Calculated properties

* hexagonal Ba3HfSe5 (space group P-62m): DFT-r2SCAN unit cell volume 278.6 Å³, number of formula units Z 1
* tetragonal LaFeGe3 (space group I4mm): mBEEF unit cell volume 182.2 Å³, number of atoms in the cell 10, volume per atom 18.22 Å³
* tetragonal CaCu2SiTe4 (space group I-42m): r²SCAN+D3(BJ)-ATM unit cell volume (16 atoms) 464.7 Å³
* monoclinic ordered Sn0.5Ge0.5 (space group Cm): DFT-PBE unit cell volume 724.7 Å³, number of atoms in the cell 24
* SbGa3Se6 (space group P21/m): rev-vdW-DF2 unit cell volume (Z = 2) 501.8 Å³
* tetragonal CdPbP2 (space group I-42d): PET-OMAD-S (machine-learned potential) unit cell volume 423.9 Å³, number of formula units Z 4
* cubic HgZn2 (space group Fd-3m): r²SCAN+rVV10 unit cell volume 405.6 Å³, number of atoms in the cell 24
* 1T-VSe2 (space group P-3m1): optB86b-vdW unit cell volume (3 atoms) 59.25 Å³
* tetragonal ZrO2: DFT (LDA) unit cell volume (6 atoms) 64.07 Å³
* orthorhombic Hg2MgO3 (space group Cmc2_1): rMS-RPBEl unit cell volume (24 atoms) 386.5 Å³, volume per atom 16.10 Å³
* Cs3Sr4F12 (space group Im-3): DFT-r2SCAN unit cell volume (Z = 2) 868.7 Å³
* Cs2UI6 (space group P-3m1): DFT-PBEsol unit cell volume (9 atoms) 401.6 Å³
* tetragonal Ca2Ni4AgAs3 (space group P-4m2): PET-OMat-S (machine-learned potential) unit cell volume 168.1 Å³, number of formula units Z 1
* WSSe (space group R3m): PBE+D3(BJ) unit cell volume (hexagonal axes) 167.1 Å³, number of formula units Z 3
* tetragonal In2Pb2As (space group P-4m2): r²SCAN+rVV10 unit cell volume (Z = 1) 158.4 Å³, volume per atom 31.67 Å³
* chalcopyrite CdSiAs2: r²SCAN+rVV10 unit cell volume 378.7 Å³, number of atoms in the cell 16
* tetragonal Sr2SnRuO6 (space group P4/mmm): SevenNet-l3i5 (machine-learned potential) unit cell volume 133.3 Å³, number of atoms in the cell 10
* triclinic MgGaAlSe3Te (space group P1): DFT-HSE06 unit cell volume 191.3 Å³, number of formula units Z 1
* orthorhombic Mg3STe2 (space group Imm2): DFT-r2SCAN unit cell volume (Z = 2) 355.4 Å³
* IrPTe (space group Pmn21): DFT-r2SCAN unit cell volume (6 atoms) 115.7 Å³
* stannite CuZn2GaS4: DFT-r2SCAN unit cell volume 305.1 Å³, number of atoms in the cell 16
* C10H6Te2 (space group P-1): PET-OMAD-S+D3(BJ) (machine-learned potential) unit cell volume 418.6 Å³, number of atoms in the cell 36
* Cs2LiOsC6N6 (space group Fm-3m): DFT-PBEsol unit cell volume 1222 Å³, number of formula units Z 4, volume per atom 19.09 Å³
* rhombohedral Zr3TiS8 (space group R-3m): WC unit cell volume (hexagonal axes) 782.8 Å³, number of formula units Z 3
* trigonal Ta2CO (space group P-3m1): SevenNet-l3i5 (machine-learned potential) unit cell volume (8 atoms) 90.13 Å³
* SnSi4 (space group Imma): PET-OMAD-S (machine-learned potential) unit cell volume 449.6 Å³, number of formula units Z 4
* orthorhombic VSbP (space group Pmma): r²SCAN+rVV10 unit cell volume (Z = 6) 341.1 Å³
* monoclinic TeO3 (space group C2/m): r²SCAN+rVV10 unit cell volume 216.3 Å³, number of formula units Z 4
* rhombohedral LiGdS2 (space group R-3m): PET-OMat-S (machine-learned potential) unit cell volume (hexagonal axes, Z = 3) 252.7 Å³
* monoclinic Ni2BC (space group Pm): DFT-PBEsol unit cell volume 31.46 Å³, number of formula units Z 1, volume per atom 7.865 Å³
* orthorhombic Sc4ZrAlSi4 (space group Cmcm): DFT-PBE unit cell volume (Z = 4) 745.2 Å³
* orthorhombic BeAlO(PO4) (space group Pnma): DFT-r2SCAN unit cell volume (Z = 4) 302.1 Å³